Calculated properties

When WPb3O6 (space group Fm-3m, no. 225) (under 3 GPa) is calculated with r²SCAN, the a-axis length is 8.540 Å, the volumetric mass density is 9.614 g/cm³, the mean nearest-neighbour (NN) spacing is 2.179 Å and the mean first-shell distance ⟨R⟩ for the Pb site is 2.894 Å.

When Sb4MnSe8 (space group R-3m, no. 166) (under biaxial strain of +0.8% in the (0001) plane) is calculated with GGA-PBEsol, the a-axis length is 7.846 Å, the c lattice constant is 18.38 Å, the volumetric mass density is 5.968 g/cm³, the mean nearest-neighbour (NN) spacing is 2.698 Å, the minimum distance from Sb to its nearest neighbors is 2.811 Å and the maximum first-shell bond length around antimony is 2.882 Å.